Calculated properties

| formula | space group | theory | result |
|---|---|---|---|
| WRh₆Zn₅ | Cmmm, No. 65 | DFT-r2SCAN | ε2 at 0.5 eV excluding the intraband (Drude) term 48; ε2 at 0.75 eV excluding the intraband (Drude) term 37; ε2 at 1 eV excluding the intraband (Drude) term 34; ε2 at 1.25 eV excluding the intraband (Drude) term 28; ε2 at 1.5 eV excluding the intraband (Drude) term 25; ε2 at 2 eV excluding the intraband (Drude) term 26 |
| BaIr₂In₃ | Cmcm, No. 63 | DFT-r2SCAN | ε2 at 0.5 eV excluding the intraband (Drude) term 63; ε2 at 0.75 eV excluding the intraband (Drude) term 57; ε2 at 1 eV excluding the intraband (Drude) term 36; ε2 at 1.25 eV excluding the intraband (Drude) term 24; ε2 at 1.5 eV excluding the intraband (Drude) term 15; ε2 at 2 eV excluding the intraband (Drude) term 10 |
| YZr₂Rh | Immm, No. 71 | DFT-r2SCAN | ε2 at 0.5 eV excluding the intraband (Drude) term 49; ε2 at 0.75 eV excluding the intraband (Drude) term 47; ε2 at 1 eV excluding the intraband (Drude) term 37; ε2 at 1.25 eV excluding the intraband (Drude) term 28; ε2 at 1.5 eV excluding the intraband (Drude) term 28; ε2 at 2 eV excluding the intraband (Drude) term 21 |
| YMgZr₂N | P4/mmm, No. 123 | DFT-r2SCAN | ε2 at 0.5 eV excluding the intraband (Drude) term 11; ε2 at 0.75 eV excluding the intraband (Drude) term 22; ε2 at 1 eV excluding the intraband (Drude) term 25; ε2 at 1.25 eV excluding the intraband (Drude) term 20; ε2 at 1.5 eV excluding the intraband (Drude) term 20; ε2 at 2 eV excluding the intraband (Drude) term 14 |
| La₂Au₄AlGe₃ | P4̄m2, No. 115 | DFT-r2SCAN | ε2 at 3 eV excluding the intraband (Drude) term 13; ε2 at 5 eV excluding the intraband (Drude) term 7.7 |
| ScZr₂NiCu₂Al₃ | Amm2, No. 38 | DFT-r2SCAN | ε2 at 0.5 eV excluding the intraband (Drude) term 65; ε2 at 0.75 eV excluding the intraband (Drude) term 42; ε2 at 1 eV excluding the intraband (Drude) term 31; ε2 at 1.25 eV excluding the intraband (Drude) term 29; ε2 at 1.5 eV excluding the intraband (Drude) term 25; ε2 at 2 eV excluding the intraband (Drude) term 19 |
| HfZrAu4 | P4/mmm | DFT-r2SCAN | ε2 at 0.5 eV excluding the intraband (Drude) term 30; ε2 at 0.75 eV excluding the intraband (Drude) term 27; ε2 at 1 eV excluding the intraband (Drude) term 25; ε2 at 1.25 eV excluding the intraband (Drude) term 22; ε2 at 1.5 eV excluding the intraband (Drude) term 18; ε2 at 2 eV excluding the intraband (Drude) term 18 |
| BiNb₃Te₃ | P6₃/m, No. 176 | r2SCAN+rVV10 | ε2 at 3 eV excluding the intraband (Drude) term 14; ε2 at 5 eV excluding the intraband (Drude) term 12 |
| Ca₂ScPd₅Zn₂ | P4/mbm, No. 127 | DFT-r2SCAN | ε2 at 3 eV excluding the intraband (Drude) term 6.6; ε2 at 5 eV excluding the intraband (Drude) term 6.4 |
| Sr₂RhPd₃Sn₄ | P4̄m2, No. 115 | DFT-r2SCAN | ε2 at 0.5 eV excluding the intraband (Drude) term 39; ε2 at 0.75 eV excluding the intraband (Drude) term 50; ε2 at 1 eV excluding the intraband (Drude) term 37; ε2 at 1.25 eV excluding the intraband (Drude) term 31; ε2 at 1.5 eV excluding the intraband (Drude) term 19; ε2 at 2 eV excluding the intraband (Drude) term 9.8 |
| YMg₅Ir | Cmcm, No. 63 | DFT-r2SCAN | ε2 at 3 eV excluding the intraband (Drude) term 11; ε2 at 5 eV excluding the intraband (Drude) term 3.2 |
| Nb2InC MAX phase | P63/mmc | DFT-r2SCAN | ε2 at 3 eV excluding the intraband (Drude) term 20; ε2 at 5 eV excluding the intraband (Drude) term 15 |